| crystal | symmetry | theory | result |
|---|---|---|---|
| Zr2SeS2 | C2/c, #15 | r2SCAN | ħω_p 4.05 eV; r.m.s. Fermi speed 5.35 ×10⁵ m/s; product of electrical resistivity ρ and carrier mean free path λ 17.1 ×10⁻¹⁶ Ω m²; minimum unscreened plasma frequency 2.85 eV; largest principal plasma frequency 4.92 eV; electrical resistivity times electron mean free path (ρ·λ) for transport along the best axis 12.2 ×10⁻¹⁶ Ω m² |
| CoAuO2 | R-3m, #166 | r²SCAN+U | m_h (∥ ab) 0.41 m₀; hole effective mass along the c axis 2.9 m₀ |